Simulation summary

Compound & Symmetry & Case & Theory & Remark & Result \\
\hline
InS (indium(II) sulfide) & #194 & temperature: 300, mass of: In, mass: 69.7 & Boltzmann equation in r2SCAN+rVV10, with In's mass set to 69.7 & - & mean lattice thermal conductivity at 300 K by the Boltzmann equation in r2SCAN, with one element's mass changed 13.54 W/(m K); lattice thermal conductivity in its best direction at 300 K by the Boltzmann equation in r2SCAN, with one element's mass changed 19.07 W/(m K); lattice thermal conductivity in its worst direction at 300 K by the Boltzmann equation in r2SCAN, with one element's mass changed 2.48 W/(m K); ratio of the best direction's lattice thermal conductivity to the worst's at 300 K by the Boltzmann equation in r2SCAN, with one element's mass changed 7.69; mean lattice thermal conductivity with one isotope of each element at 300 K by the Boltzmann equation in r2SCAN, with one element's mass changed 13.65 W/(m K); mean width of the phonons, as a share of their frequency, at 300 K by the Boltzmann equation in r2SCAN, with one element's mass changed 0.68 % \\
yttrium gold telluride Y5AuTe4 & #87 & temperature: 300, mass of: Au, mass: 127.6 & Boltzmann equation in r2SCAN+rVV10, with Au's mass set to 127.6 & without scattering by electrons; metallic, and in good metals electrons carry most of the heat; the lattice part leaves out scattering by electrons, so may be too high & mean lattice thermal conductivity at 300 K by the Boltzmann equation in r2SCAN, with one element's mass changed 11.03 W/(m K); lattice thermal conductivity in its best direction at 300 K by the Boltzmann equation in r2SCAN, with one element's mass changed 15.13 W/(m K); lattice thermal conductivity in its worst direction at 300 K by the Boltzmann equation in r2SCAN, with one element's mass changed 8.99 W/(m K); ratio of the best direction's lattice thermal conductivity to the worst's at 300 K by the Boltzmann equation in r2SCAN, with one element's mass changed 1.68; mean lattice thermal conductivity with one isotope of each element at 300 K by the Boltzmann equation in r2SCAN, with one element's mass changed 11.23 W/(m K); lattice thermal conductivity along a at 300 K by the Boltzmann equation in r2SCAN, with one element's mass changed 8.99 W/(m K) \\
CuAu-ordered Ga0.5Al0.5N & #115 & temperature: 300, grain: 20, mass of: Al, mass: 69.7 & Boltzmann equation in r2SCAN, with Al's mass set to 69.7 & - & mean lattice thermal conductivity at 300 K by the Boltzmann equation in r2SCAN, with one element's mass changed 225.89 W/(m K); lattice thermal conductivity in its best direction at 300 K by the Boltzmann equation in r2SCAN, with one element's mass changed 231.04 W/(m K); lattice thermal conductivity in its worst direction at 300 K by the Boltzmann equation in r2SCAN, with one element's mass changed 215.59 W/(m K); ratio of the best direction's lattice thermal conductivity to the worst's at 300 K by the Boltzmann equation in r2SCAN, with one element's mass changed 1.07; mean lattice thermal conductivity with one isotope of each element at 300 K by the Boltzmann equation in r2SCAN, with one element's mass changed 284.71 W/(m K); mean width of the phonons, as a share of their frequency, at 300 K by the Boltzmann equation in r2SCAN, with one element's mass changed 0.18 % \\
silver zinc indium selenide AgZnInSe3 & #8 & temperature: 300, mass of: Se, mass: 127.6 & Boltzmann equation in r2SCAN+rVV10, with Se's mass set to 127.6 & - & mean lattice thermal conductivity at 300 K by the Boltzmann equation in r2SCAN, with one element's mass changed 1.39 W/(m K); lattice thermal conductivity in its best direction at 300 K by the Boltzmann equation in r2SCAN, with one element's mass changed 1.66 W/(m K); lattice thermal conductivity in its worst direction at 300 K by the Boltzmann equation in r2SCAN, with one element's mass changed 1.16 W/(m K); ratio of the best direction's lattice thermal conductivity to the worst's at 300 K by the Boltzmann equation in r2SCAN, with one element's mass changed 1.43; mean lattice thermal conductivity with one isotope of each element at 300 K by the Boltzmann equation in r2SCAN, with one element's mass changed 1.40 W/(m K); mean width of the phonons, as a share of their frequency, at 300 K by the Boltzmann equation in r2SCAN, with one element's mass changed 4.00 % \\
Zn2InPN4 & #31 & temperature: 300, mass of: In, mass: 65.4 & Boltzmann equation in r2SCAN, with In's mass set to 65.4 & - & mean lattice thermal conductivity at 300 K by the Boltzmann equation in r2SCAN, with one element's mass changed 30.38 W/(m K); lattice thermal conductivity in its best direction at 300 K by the Boltzmann equation in r2SCAN, with one element's mass changed 33.48 W/(m K); lattice thermal conductivity in its worst direction at 300 K by the Boltzmann equation in r2SCAN, with one element's mass changed 26.04 W/(m K); ratio of the best direction's lattice thermal conductivity to the worst's at 300 K by the Boltzmann equation in r2SCAN, with one element's mass changed 1.29; mean lattice thermal conductivity with one isotope of each element at 300 K by the Boltzmann equation in r2SCAN, with one element's mass changed 31.67 W/(m K); mean width of the phonons, as a share of their frequency, at 300 K by the Boltzmann equation in r2SCAN, with one element's mass changed 0.81 % \\